Simulation summary

According to r²SCAN, CuGa3P2Se2 (space group #115) has a cell volume V (8 atoms) of 168.1 Å³.

At the r²SCAN level, BiSc3(BO3)4 (space group #155) shows a cell volume V (hexagonal axes, Z = 3) of 659.4 Å³ and a volume per atom of 10.99 Å³.

At the r²SCAN+U level, Na3MoO4 (space group #31) shows a cell volume V (Z = 2) of 247.4 Å³.

At the optPBE-vdW level, Au4Al (space group #87) shows a cell volume V of 176.6 Å³ and a number of atoms in the cell of 10.

At the MACE-MPA-0 (machine-learned potential) level, CsRbCdNiF6 (space group #216) (remark: not the ground state) shows a cell volume V of 667.5 Å³, a number of atoms in the cell of 40 and a volume per atom of 16.69 Å³.

At the r²SCAN level, LiYbGa4 (space group #187) shows a cell volume V (6 atoms) of 110.3 Å³ and a volume per atom of 18.38 Å³.

At the PBEsol level, Nb2Ag (space group I4/mmm) shows a cell volume V (6 atoms) of 102.8 Å³ and a volume per atom of 17.14 Å³.

At the PBE level, Ti3Os2Cu3 (space group #123) shows a cell volume V of 112.6 Å³, a number of formula units Z of 1 and a volume per atom of 14.07 Å³.

At the PBEsol level, MgHg3S2Te2 (space group #6) shows a cell volume V of 233.0 Å³ and a number of formula units Z of 1.

According to PBEsol, CoPd3Zr2Si4 (space group C222) has a cell volume V (Z = 2) of 299.0 Å³ and a volume per atom of 14.95 Å³.

At the HSE06 level, Cu4Ag4Al (space group #8) shows a cell volume V (Z = 2) of 268.2 Å³.

At the r²SCAN level, Ag8In (space group #139) shows a cell volume V of 319.7 Å³, a number of atoms in the cell of 18 and a volume per atom of 17.76 Å³.

At the MACE-MPA-0 (machine-learned potential) level, Pb2Si6CGe7 (space group #156) shows a cell volume V of 360.0 Å³, a number of atoms in the cell of 16 and a volume per atom of 22.50 Å³.

At the PBE+D3 level, Zn3GeO4 (space group #8) shows a cell volume V (16 atoms) of 209.8 Å³.

According to r²SCAN+U, AcFeO3 (space group Pm-3m) has a cell volume V (Z = 1) of 63.05 Å³.

According to r²SCAN, Sc2CuZn (space group Cmcm) has a cell volume V of 282.9 Å³ and a number of formula units Z of 4.